Simulation summary

r²SCAN+rVV10 run on Ti6K2O13 in C2/m, monoclinic finished: unit cell volume (84 atoms) = 1134 Å³
r²SCAN+rVV10 run on Tl4AtCl3 in Cmmm, orthorhombic finished: unit cell volume = 561.9 Å³, number of formula units Z = 2, volume per atom = 35.12 Å³
LDA run on GaIn2Sb3 in P3m1, trigonal finished: volume of the unit cell (Z = 1) = 192.2 Å³, volume per atom = 32.03 Å³
r²SCAN+rVV10 run on GaInSeTe in P-6m2, hexagonal finished: unit cell volume = 240.1 Å³, number of formula units Z = 2, volume per atom = 30.01 Å³
r²SCAN run on CoFeZr in Imma, orthorhombic finished: cell volume (Z = 4) = 173.4 Å³, volume per atom = 14.45 Å³
vdW-DF-cx run on Y4PdCu2Zn in R-3m finished: cell volume V (hexagonal axes) = 492.1 Å³, number of atoms in the cell = 24
PBE+D3(BJ) run on Ga2Sb2Se3Te3 in Cm, monoclinic finished: volume of the conventional unit cell = 539.1 Å³, number of formula units Z = 2
SevenNet-0 (machine-learned potential) run on CuNiPt2 in P-6m2, hexagonal finished: volume of the unit cell (4 atoms) = 55.50 Å³, volume per atom = 13.87 Å³
r²SCAN run on AuCu4PdCsP2 in P4/mmm, tetragonal finished: volume of the unit cell (9 atoms) = 172.1 Å³, volume per atom = 19.12 Å³
r²SCAN run on Ti3AuN in Pm-3m finished: unit cell volume (Z = 1) = 69.75 Å³, volume per atom = 13.95 Å³
LAK run on A15 Cr3Si finished: unit cell volume = 101.8 Å³, number of atoms in the cell = 8
PBE run on Ga2CO in P3m1, trigonal finished: conventional cell volume (4 atoms) = 51.19 Å³
OFR2 run on In2Hf2N in R-3m, rhombohedral finished: unit cell volume (hexagonal axes, Z = 3) = 274.0 Å³
r²SCAN+rVV10 run on SnPtCO6 in P21, monoclinic finished: conventional cell volume = 859.7 Å³, number of atoms in the cell = 72
PBEsol run on MoZn2Al in P4/mmm finished: unit cell volume = 56.16 Å³, number of atoms in the cell = 4, volume per atom = 14.04 Å³
MACE-MPA-0+D3(BJ) (machine-learned potential) run on Y2H2Se3S in Pm, monoclinic finished: unit cell volume (8 atoms) = 183.6 Å³
PBEsol run on Sn4Si2TeSe in P-6m2, hexagonal finished: unit cell volume = 195.3 Å³, number of formula units Z = 1
SevenNet-0 (machine-learned potential) run on zincblende AlP in F-43m, cubic finished: volume of the unit cell (8 atoms) = 166.7 Å³
PET-OMat-S (machine-learned potential) run on VHfCr2N4 in R3m, rhombohedral finished: volume of the conventional unit cell (hexagonal axes, 24 atoms) = 230.3 Å³
HSE06 run on YCu3Se3 in R-3 finished: unit cell volume (hexagonal axes) = 845.5 Å³, number of formula units Z = 6
r²SCAN run on Al12Mg16Th in I-43m, cubic finished: unit cell volume (Z = 2) = 1158 Å³
r²SCAN run on TmB2C2 in I4/mcm, tetragonal finished: unit cell volume (20 atoms) = 196.4 Å³
r²SCAN+rVV10 run on In3AgAs2Te2 in C2, monoclinic finished: volume of the conventional unit cell = 492.5 Å³, number of atoms in the cell = 16
PBE run on LaHTe in P-6m2, hexagonal finished: volume of the unit cell = 68.97 Å³, number of formula units Z = 1
r²SCAN+U run on V3O7 in Pbca, orthorhombic finished: volume of the unit cell = 611.6 Å³, number of atoms in the cell = 40
MACE-MPA-0 (machine-learned potential) run on ZnCdAc4O8 in Cmmm finished: volume of the conventional unit cell = 448.4 Å³, number of formula units Z = 2
PBEsol run on SnMg3Se4 in I-42m, tetragonal finished: cell volume (Z = 2) = 458.6 Å³
r²SCAN+rVV10 run on CuC3H6S3I in P-1, triclinic finished: volume of the conventional unit cell (28 atoms) = 409.4 Å³
rSCAN run on HfSiC2 in R3m, rhombohedral finished: cell volume V (hexagonal axes) = 156.6 Å³, number of formula units Z = 3
r²SCAN run on Bi4Ni3U3 in I-43d, cubic finished: unit-cell volume (Z = 4) = 899.2 Å³
MACE-MPA-0 (machine-learned potential) run on Ge3O4 in Pbam, orthorhombic (remark: doubtful: it relaxed to a cell whose proportions differ from the given one's by over 8%) finished: unit cell volume (Z = 2) = 192.2 Å³
r²SCAN+U run on spinel CoNi2O4 in Fd-3m, cubic finished: volume of the unit cell = 549.4 Å³, number of atoms in the cell = 56